Within r²SCAN+rVV10, PbSn4SeTe4 (I4mm) is found to have a cell volume of 629.7 Å³ and a number of formula units Z of 2.

Within rVV10, PtTe (R-3m) is found to have a cell volume (hexagonal axes, Z = 6) of 293.0 Å³.

MgSiSe3 (R-3) was studied in PET-OMAD-S (machine-learned potential), where its cell volume (hexagonal axes) equals 627.9 Å³ and its number of atoms in the cell equals 30.

Au2CdSnS3Se (Cm) was studied in r2SCAN, where its cell volume (16 atoms) equals 405.5 Å³ and its volume per atom equals 25.35 Å³.